Calculated properties

Crystal & Symmetry & Theory & Sommerfeld coefficient γ (r2SCAN, SOC-corrected where applicable) [mJ/(mol K²)] \\
\hline
Sc$_5$AsSe$_5$ & C2/m & r2SCAN with the coupling to phonons & 10.93 \\
Zr$_5$Si$_3$N & P6$_3$/mcm & r2SCAN with the coupling to phonons & 9.92 \\